DFT results

MS-PBEl predicts that MgTi3C in #221 has a power reflection coefficient at 589 nm of 55.44 %, an optical constant n at 589 nm of 2.850, a k (589 nm) of 3.280, an optical constant n at 193 nm of 1.403 and a k (193 nm) of 2.262.

DFT (LDA) gives zirconium disulfide (ZrS2) in #225 a power reflection coefficient at 589 nm of 38.14 %, an optical constant n at 589 nm of 3.781, a k (589 nm) of 1.261, an optical constant n at 193 nm of 1.055 and a k (193 nm) of 1.830. Experiment gives ZrS2 (P-3m1) a refractive index of 1.74 (along c).

TPSS gives Sc2Ag in #139 a power reflection coefficient at 589 nm of 58.59 %, an optical constant n at 589 nm of 1.958, a k (589 nm) of 3.188, an optical constant n at 193 nm of 2.056 and a k (193 nm) of 1.806.